First-principles data

* hexagonal Hf9Cr4Fe (space group P6_3/mmc): DFT-r2SCAN width of the hyperbolic range of photon energy 0.00 eV, chroma C* 4, lightness L* 79, redness a* 0.00, yellowness b* 4, least plasma energy over polarisations 1.44 eV
* hexagonal Hf3Ni2CuZn3 (space group P-62m): DFT-r2SCAN interband ε2 (0.5 eV) 51, interband ε2 (0.75 eV) 40, interband ε2 (1 eV) 23, interband ε2 (1.25 eV) 22, interband ε2 (1.5 eV) 20, interband ε2 (2 eV) 28
* orthorhombic TiNbO4(OH) (space group Pnma): r2SCAN+rVV10 shifted to the HSE06 gap refractive index at 589 nm (along a) 2.07, refractive index at 589 nm (along b) 2.02, refractive index at 589 nm (along c) 2.11
* monoclinic LiMoF4 (space group P2_1/c): r2SCAN+U shifted to the HSE06 gap refractive index at long wavelengths 1.60, electronic permittivity 2.55, refractive index at 589 nm 1.62, birefringence at long wavelengths 0.043, birefringence at 589 nm 0.044, Abbe number 48